Simulation summary

At the PBE+D3(BJ) level, AlB₅N₆ (P-6m2) shows a cell volume (Z = 1) of 122.3 Å³.
At the r²SCAN level, Nb₄Zn₂C (Fd-3m) shows a cell volume of 1673 Å³ and a number of atoms in the cell of 112.